First-principles data

SrSiN$_{2}$ (No. 14) by GGA-PBE => unit-cell volume 227.9 Å³, number of formula units Z 4
GeSH2 (Cm) by LDA => conventional cell volume 133.3 Å³, number of formula units Z 2
TiZrO$_{4}$ (No. 65) by GGA-PBE => cell volume 142.3 Å³, number of formula units Z 2
As$_{2}$TaOsO$_{8}$ (No. 82) by GGA-PBE => unit cell volume 272.9 Å³, number of formula units Z 2
MnIr$_{3}$ (No. 63) by SCAN => unit cell volume (Z = 4) 212.2 Å³
C40 tungsten disilicide by r²SCAN => unit cell volume 120.2 Å³, number of atoms in the cell 9
Pb3ZnSe4 (R-3m) by PET-MAD-S 1.6 (machine-learned potential) => conventional cell volume (hexagonal axes, 24 atoms) 636.9 Å³
Hg$_{2}$MnCl$_{6}$ (No. 12) by r²SCAN+U+rVV10 => volume of the unit cell 443.0 Å³, number of formula units Z 2, volume per atom 24.61 Å³
Ga$_{2}$AlN$_{3}$ (No. 36) by r²SCAN => unit cell volume 265.0 Å³, number of formula units Z 4
Ti$_{3}$Mo$_{3}$IrAl (No. 146) by GGA-PBEsol => cell volume (hexagonal axes) 362.8 Å³, number of atoms in the cell 24
Ge$_{5}$Si (No. 44) by PET-OMat-S (machine-learned potential) => unit cell volume (12 atoms) 278.7 Å³
HfTiNiW$_{3}$ (No. 160) by PET-OMat-S (machine-learned potential) => unit cell volume (hexagonal axes, 18 atoms) 302.1 Å³
HfZrSe$_{2}$Te$_{2}$ (No. 8) by PBE+D3(BJ) => unit cell volume 316.7 Å³, number of formula units Z 2, volume per atom 26.39 Å³
Nb$_{2}$VMo (No. 225) by optB88-vdW => unit cell volume (Z = 4) 262.5 Å³, volume per atom 16.41 Å³
CdAl$_{4}$P$_{4}$Se (No. 160) by r²SCANh => conventional cell volume (hexagonal axes, 30 atoms) 652.8 Å³
infinite-layer SrFeO$_{2}$ (No. 123) by MACE-MPA-0 (machine-learned potential) => cell volume V 57.88 Å³, number of formula units Z 1
TaAl$_{2}$ (No. 181) by r²SCAN => unit-cell volume 149.3 Å³, number of atoms in the cell 9
HfNb$_{2}$ (No. 164) by GGA-PBEsol => unit cell volume (6 atoms) 111.9 Å³
MgAg2SiSe4 (I-42m) by LDA => unit cell volume (16 atoms) 386.0 Å³
CrB-type strontium monosilicide by r²SCAN+rVV10 => volume of the conventional unit cell 219.0 Å³, number of formula units Z 4
alpha-nickel(II) sulfide by MACE-MPA-0 (machine-learned potential) => unit cell volume 53.87 Å³, number of formula units Z 2, volume per atom 13.47 Å³
CdZnAsI (No. 160) by PET-OMAD-S (machine-learned potential) => unit cell volume (hexagonal axes) 364.8 Å³, number of formula units Z 3
Mn4CoPd (P4/mmm) by MACE-MPA-0 (machine-learned potential) => unit cell volume (6 atoms) 77.98 Å³
Y$_{3}$Pt$_{2}$Ga$_{9}$ (No. 71) by r²SCAN+rVV10 => conventional cell volume (28 atoms) 505.7 Å³